{"formula": "PuSrO2I", "sg": "P21/m, no. 11", "xc": "r2SCAN+rVV10", "net moment [μB per atom]": 0.00}
{"formula": "V2O2F3", "sg": "Cc", "xc": "r2SCAN+U", "net moment [μB per atom]": 0.00}